Formula, Space group, Functional, Result
K₂Tb₂US₆, No. 12, r²SCAN+rVV10, total magnetization excluding 4f moments 0.00 μB per formula unit
Tm₃FeSi₃, No. 12, r²SCAN, total magnetization excluding 4f moments 0.00 μB per formula unit
K₃TmOs₂O₉, No. 164, r²SCAN, total magnetization excluding 4f moments 0.00 μB per formula unit
PrMn6Sn6, Immm, r²SCAN, total magnetization excluding 4f moments 2.27 μB per formula unit; non-4f contribution to the magnetisation 0.10 T; percentage spin polarisation at EF without 4f moments -5
Tb₆Co₂Ga, No. 71, r²SCAN, total magnetization excluding 4f moments 0.00 μB per formula unit
PrCoSi, P4/nmm, r²SCAN+rVV10, total magnetization excluding 4f moments 0.00 μB per formula unit